compound	symmetry	system	functional	remark	result
MgZnSe2	Pmc21	Zn vacancy	r²SCAN+rVV10 with HSE06 band edges	-	emission linewidth at room temperature for electron capture by the -1 charge state 0.36 eV
NaHf2As3O12	R-3c	Mg substituting for Na	r²SCAN with HSE06 band edges	-	free-to-bound emission linewidth at room temperature (hole capture in charge state -1) 0.83 eV
gallium mononitride (GaN)	-	Bi substituting for Ga	DD-RSH-CAM	further charges may be stable	free-to-bound emission linewidth at room temperature (hole capture in charge state +1) 0.54 eV